compound; space group; case; method; result
Ba2H3I; P-3m1; -; r2SCAN+rVV10; "density 4.82 g cm⁻³; formation energy with respect to competing phases -12 meV/atom; cohesion energy 3.23 eV atom⁻¹"
C34H32N2O4; P-1; -; r2SCAN+rVV10; "number of 2p electrons per nitrogen atom in filled states 3.8; VBM-referenced center of mass of the occupied N 2p partial DOS -8.19 eV"
CaPd2P; Cmcm; -; DFT (r2SCAN); "position of the reflectivity dip 400 nm; reflectance at the dip 34 %"
BaPt2SnAs; P21/m; recoil-free γ-ray resonance absorption by tin-119; DFT (r2SCAN); "Sn isomer shift relative to CaSnO3 or SnO2 1.81 mm/s; Sn quadrupole splitting -0.36 mm/s; Sn-site V_zz 4.31 ×10²¹ V/m²; quadrupole asymmetry parameter for tin 0.04"